chalcopyrite CuAlSe$_{2}$ was studied in DFT-PBEsol, where its conventional cell volume equals 341.4 Å³, its number of atoms in the cell equals 16 and its volume per atom equals 21.34 Å³.
Within PET-OMat-S (machine-learned potential), Ba$_{2}$Al$_{7}$Ge [P-4m2, no. 115] is found to have a unit cell volume of 238.2 Å³ and a number of formula units Z of 1.